When orthorhombic O5V2 (space group Pbcm, orthorhombic) is calculated with r2SCAN+rVV10, the cell volume V (Z = 8) is 566.2 Å³.
When orthorhombic CrN4SiV (space group Imma, orthorhombic) is calculated with DFT (r2SCAN), the cell volume V is 258.2 Å³ and the number of formula units Z is 4.
When NaPdPaTe3 (space group Cmcm) is calculated with r2SCAN+rVV10, the volume of the conventional unit cell is 679.7 Å³ and the number of formula units Z is 4.
When corundum-type In2O3 (space group R-3c) is calculated with DFT-PBEsol, the cell volume V (hexagonal axes, Z = 6) is 381.3 Å³.
When rhombohedral C4GeSi3Sn2 (space group R3m, rhombohedral) is calculated with DFT (r2SCAN), the volume of the conventional unit cell (hexagonal axes) is 434.8 Å³ and the number of formula units Z is 3.
When rhombohedral AsCdCs2K2P (space group R3m, rhombohedral) is calculated with DFT-PBEsol, the unit cell volume (hexagonal axes, Z = 3) is 855.9 Å³.
When orthorhombic B2FeMn3 (space group Fmm2, orthorhombic) is calculated with PET-OMat-S (machine-learned potential), the cell volume V is 211.4 Å³, the number of atoms in the cell is 24 and the volume per atom is 8.809 Å³.
We ran DFT (r2SCAN) on orthorhombic BaLaN2O3SiY (space group Fmmm, orthorhombic) and found that its cell volume V (Z = 8) is 1027 Å³ and its volume per atom is 14.26 Å³.
When orthorhombic GeSi3 (space group Pmmn, orthorhombic) is calculated with MACE-MPA-0 (machine-learned potential), the conventional cell volume is 168.5 Å³, the number of formula units Z is 2 and the volume per atom is 21.06 Å³.
We ran hybrid DFT (HSE06) on Lu2Ge2O7 (space group C2/m) and found that its cell volume V (Z = 2) is 300.5 Å³ and its volume per atom is 13.66 Å³.
We ran PET-OMat-S (machine-learned potential) on monoclinic InScSe4Tl2 (space group P2/m, monoclinic) and found that its volume of the unit cell is 220.1 Å³, its number of formula units Z is 1 and its volume per atom is 27.51 Å³.
When D03 AlFe3 is calculated with PET-OMat-S (machine-learned potential), the volume of the conventional unit cell is 187.9 Å³ and the number of atoms in the cell is 16.
We ran DFT (r2SCAN) on tetragonal EuF8HfLi2 (space group I-4, tetragonal) and found that its unit cell volume (Z = 2) is 291.4 Å³ and its volume per atom is 12.14 Å³.
When orthorhombic HfPt6Sr3Ti2 (space group Cmmm, orthorhombic) is calculated with DFT-PBEsol, the unit cell volume (Z = 2) is 475.6 Å³ and the volume per atom is 19.82 Å³.
We ran WC on β-Ga2O3 (space group C2/m, monoclinic) and found that its cell volume is 214.0 Å³ and its number of formula units Z is 4.
When rhombohedral Ga5N2P3 (space group R3m, rhombohedral) is calculated with DFT (r2SCAN), the conventional cell volume (hexagonal axes) is 495.8 Å³ and the number of formula units Z is 3.
When orthorhombic CeO4Ra2 (space group Pbam, orthorhombic) is calculated with DFT (r2SCAN), the unit-cell volume (Z = 2) is 276.2 Å³.
We ran DFT (r2SCAN) on cubic Al16Hf6Pt7 (space group Fm-3m, cubic) and found that its unit cell volume is 1863 Å³ and its number of atoms in the cell is 116.
We ran DFT-PBEsol on half-Heusler NiSbTi and found that its volume of the conventional unit cell (Z = 4) is 202.5 Å³.
We ran SOGGA on cubic IrRh3 (space group Pm-3m, cubic) and found that its cell volume V (4 atoms) is 53.95 Å³.
We ran DFT-PBEsol on monoclinic La4SbTe3 (space group C2/m, monoclinic) and found that its cell volume V (Z = 2) is 526.3 Å³.
We ran DFT-PBE on ferroelectric orthorhombic HfO2 and found that its conventional cell volume is 135.0 Å³ and its number of formula units Z is 4.
When orthorhombic ordered Na0.5Li0.5C (space group Imm2, orthorhombic) is calculated with DFT-PBEsol, the cell volume is 119.5 Å³ and the number of atoms in the cell is 8.
We ran r2SCAN+U on monoclinic Cl4Ti (space group P2_1/c, monoclinic) and found that its unit cell volume (20 atoms) is 641.2 Å³.
When monoclinic As3SbSe3Te3 (space group Pm, monoclinic) is calculated with DFT (LDA), the volume of the unit cell (Z = 1) is 254.1 Å³.
We ran DFT (r2SCAN) on Pt5SnP (space group P4/mmm) and found that its volume of the conventional unit cell (7 atoms) is 111.2 Å³.
We ran DFT-PBEsol on monoclinic Cs2KLa3Se6 (space group C2/m, monoclinic) and found that its cell volume V is 815.6 Å³, its number of atoms in the cell is 24 and its volume per atom is 33.98 Å³.
When half-Heusler AuMgSn is calculated with PET-OMat-S (machine-learned potential), the volume of the unit cell is 277.3 Å³ and the number of formula units Z is 4.
We ran DFT (r2SCAN) on tetragonal Mn5Si (space group P4/mmm, tetragonal) and found that its conventional cell volume is 78.18 Å³, its number of formula units Z is 1 and its volume per atom is 13.03 Å³.
We ran WC on tetragonal Ga3P2Sb (space group I-4m2, tetragonal) and found that its unit-cell volume (Z = 2) is 272.0 Å³.
When hexagonal CY (space group P-6m2, hexagonal) is calculated with SOGGA11, the volume of the conventional unit cell is 33.42 Å³ and the number of formula units Z is 1.
When tetragonal ordered CaMgSi0.75Ge0.25 (space group I4mm, tetragonal) is calculated with SOGGA11, the volume of the unit cell (24 atoms) is 611.3 Å³.